{"compound": "Cd2ZnSeTe2", "space_group": "Imm2", "method": "PET-OMat-S (machine-learned potential)", "volume of the conventional unit cell (Z = 2) [Å³]": 381.4, "volume per atom [Å³]": 31.78}